{"formula": "Ti3N", "sg": "P4_2/mnm", "xc": "r2SCAN", "relative surplus of electronic states immediately below the Fermi energy over those immediately above [%]": 9, "density of states on the low-DOS side of the Fermi energy [per eV per atom]": 0.39}